orthorhombic Mn3Co2RhAs3 (space group Amm2, #38) by r2SCAN → net spin moment 1.08 Bohr magnetons per atom
tetragonal Tl2MnSnSe4 (space group I-42m, #121) by r²SCAN+rVV10 → maximum local magnetic moment 4.32 Bohr magnetons, Js 0.00 T, energy advantage of parallel spin alignment over the best alternative arrangement -15 meV per magnetic atom
cuprite Cu2O, (001) biaxial strain, ε = -1.5% by PBEsol → lowest q = 0 optical phonon frequency ν_opt (minus sign if imaginary) 65.29 cm-1
Ca3Cu2Si2 (space group Immm), (001) surface by r2SCAN → work function 2.35 eV
trigonal ZnSiN2 (space group P3m1, #156), point defect Ga_{Zn}, sublattice concentration 1/9 by PBE → unit-cell parameter a 3.089 angstrom, lattice parameter c 5.244 angstrom, average distance from the dopant site to its 4 nearest neighbors 1.945 angstrom, relative variation of the volume per atom 0.583 %
trigonal AlBNP (space group P3m1, #156), under 4 GPa by HSE06 → computed lowest direct bandgap 2.380 eV
hexagonal Cs3Na2SnAs3 (space group P-62m, #189) by HSE06 → computed electronic band gap 1.32 eV
gamma-TiAl (space group P4/mmm, #123), +3% (001) biaxial strain, out-of-plane dimension fixed by PBE → resistivity–mean free path product in the basal plane 8.671 10⁻¹⁶ Ω m², ρλ along the c-axis 10.87 10⁻¹⁶ Ω m², E_strained − E_unstrained 22.16 meV/atom, mean in-plane stress (negative in compression) 6.808 GPa